{"compound": "Y₂Zr₂ZnCd₃", "space_group": "I4mm", "method": "PET-MAD-S 1.6 (machine-learned potential)", "unit cell volume [Å³]": 366.5, "number of atoms in the cell": 16}
{"compound": "Ba₇Au₄O", "space_group": "C2/m", "method": "DFT (r2SCAN)", "unit cell volume [Å³]": 877.7, "number of formula units Z": 2, "volume per atom [Å³]": 36.57}
{"compound": "Li₂RuNbO₆", "space_group": "R3", "method": "DFT (r2SCAN)", "unit cell volume (hexagonal axes, Z = 3) [Å³]": 305.1}
{"compound": "Tc₄Pt₅B", "space_group": "R3m", "method": "DFT (r2SCAN)", "unit cell volume (hexagonal axes) [Å³]": 418.8, "number of atoms in the cell": 30}
{"compound": "C10H12P2O4", "space_group": "P-1", "method": "MACE-MPA-0+D3(BJ) (machine-learned potential)", "unit cell volume [Å³]": 296.5, "number of atoms in the cell": 28}
{"compound": "HfSi2O6", "space_group": "C222", "method": "DFT (r2SCAN)", "unit cell volume [Å³]": 303.0, "number of formula units Z": 2, "volume per atom [Å³]": 16.84}
{"compound": "antiperovskite Ca₃SnO", "method": "DFT (PBEsol)", "unit cell volume [Å³]": 109.2, "number of formula units Z": 1}
{"compound": "HfTiS₂Se₂", "space_group": "P-3m1", "method": "r²SCAN+D3(BJ)", "unit cell volume [Å³]": 132.2, "number of formula units Z": 1}